Simulation summary

## C4 Sc3 (P4/mnc, No. 128), F interstitial
DFT-r2SCAN results
remark: with one C atom pushed out of its site, with the framework broken
binding energy of one added F atom: 2.89 eV